| formula | space group | case | method | result |
|---|---|---|---|---|
| HfMgN2 | #141 | substitutional Li impurity at the Mg site | DD-RSH-CAM | acceptor ionization energy (1-/0) 0.00 eV; charge-state transition level (1-/0) under the CBM 2.01 eV |
| CdAg2GeTe2Se2 | #5 | vacancy on the Cd sublattice | r2SCAN+rVV10 with HSE06 band edges | acceptor ionization energy (1-/0) 0.05 eV; charge-state transition level (1-/0) under the CBM 0.74 eV; charge-state transition level (2-/1-) referenced to the VBM 0.33 eV; charge-state transition level (2-/1-) under the CBM 0.47 eV |
| RuBaTl2F8 | #10 | - | r2SCAN meta-GGA | shortest Ru–F distance 1.87 angstrom; shortest Tl–F distance 2.62 angstrom; shortest Ba–F distance 2.63 angstrom |
| CdBiKCl6 | #163 | - | r2SCAN+rVV10 | energy separation between the two highest valence bands 0.00 eV |
| Ge2SeTe | #160 | - | DFT (PBEsol) | calculated lowest direct band-gap energy E_dir 1.013 eV |
| CoMo4W3 | #229 | - | PBEsol+DMFT at 600 K with a fixed double counting | magnetic-ion character at the poorer band edge in DMFT, set to 0 if gapless or if a wide band determines the gap 0.00 % |
| Mg3Li2H8 | #64 | - | r2SCAN meta-GGA | calculated E_g 3.72 eV |
| OsAgRbCl6 | #1 | Mössbauer signal from 189Os nuclei | r2SCAN+rVV10 | mean IS (rel. to Ir-189 source) 1.02 mm/s |